First-principles data

Mo4N3 (I4/mmm, No. 139) / SevenNet-0 (machine-learned potential) / unit cell volume (Z = 2): 158.1 Å³ / volume per atom: 11.30 Å³
AuB3P3 (Pm, No. 6) / GFN1-xTB (tight binding) / unit cell volume (Z = 1): 120.2 Å³
ClF4Rb (P4/mmm, No. 123) / r²SCAN+rVV10 / unit cell volume (6 atoms): 117.3 Å³ / volume per atom: 19.55 Å³
Al2LaO6Y (R32, No. 155) / PBEsol / unit cell volume (hexagonal axes, Z = 3): 313.8 Å³ / volume per atom: 10.46 Å³
Ba3As2O8 (R-3m) / PBEsol / unit cell volume (hexagonal axes): 603.6 Å³ / number of atoms in the cell: 39
Co2KSe2 (I4/mmm, No. 139) / r2SCAN / unit cell volume: 208.4 Å³ / number of formula units Z: 2
C13H11N3O3 (Pc, No. 7) / r²SCAN+rVV10 / unit cell volume (60 atoms): 557.4 Å³
Na2Li2Sr2CaSi2N6 (Cm) / r2SCAN / unit cell volume (Z = 2): 398.4 Å³